Calculated properties

Formula & Space group & Method & Result \\
\hline
GeSnSr$_2$ & P2$_1$/m & r²SCAN & rigidity modulus 26.6 GPa; elastic modulus 65.0 GPa; Poisson ratio 0.22; ρ 4.78 g/cc; modulus of hydrostatic compression 38.8 GPa; universal anisotropy index A^U 0.20 \\
Ti10Si3Sb3 & P-62m & r²SCAN & rigidity modulus 50.8 GPa; elastic modulus 135 GPa; Poisson ratio 0.33; ρ 5.66 g/cc; modulus of hydrostatic compression 129 GPa; universal anisotropy index A^U 0.79 \\
TeSeBr & P-1 & r2SCAN+rVV10 & rigidity modulus 8 GPa; elastic modulus 20 GPa \\
C26H32N2 & P-1 & r2SCAN+rVV10 & rigidity modulus 5.6 GPa; elastic modulus 14.7 GPa; Poisson ratio 0.31; ρ 1.26 g/cc; modulus of hydrostatic compression 12.3 GPa; universal anisotropy index A^U 4.6 \\